{"formula": "tin sesquioxide (Sn₂O₃)", "sg": "No. 148", "case": "CB electrons", "xc": "r2SCAN + SOC", "Seebeck coefficient α for a doping density of 1e+18/cm³ at 600 K [μV/K]": -763, "Seebeck coefficient α for a doping density of 1e+19/cm³ at 600 K [μV/K]": -565, "Seebeck coefficient α for a doping density of 1e+20/cm³ at 600 K [μV/K]": -367, "Seebeck coefficient α for a doping density of 1e+21/cm³ at 600 K [μV/K]": -171}
{"formula": "YHfF7", "sg": "P21", "case": "electrons", "xc": "HSE06 + SOC", "Seebeck coefficient α for a doping density of 1e+18/cm³ at 600 K [μV/K]": -710, "Seebeck coefficient α for a doping density of 1e+19/cm³ at 600 K [μV/K]": -512, "Seebeck coefficient α for a doping density of 1e+20/cm³ at 600 K [μV/K]": -315, "Seebeck coefficient α for a doping density of 1e+21/cm³ at 600 K [μV/K]": -131}